Computed values

We ran r2SCAN on Ba3Sr4Ge13 (space group No. 11) and found that its total magnetic moment per formula unit is 0.00 μB.
When BaLaVO4 (space group No. 107) is calculated with PBE+U, the magnetic moment is 0.00 μB per formula unit.
When Hf3Ge (space group P42/n) is calculated with r2SCAN, the total magnetic moment is 0.00 μB/formula unit.
We ran PBE+U on delta3-MoN (remark: in its own antiferromagnetic order) and found that its net moment is 0.00 μB per formula unit.